crystal & space group & system & functional & median relaxation time τ of the heat carriers in the most thermally resistive direction [ps] \\
\hline
F2 H4 N2 Sn1 & C2/m & 300 K & r2SCAN+rVV10 & 7.6 \\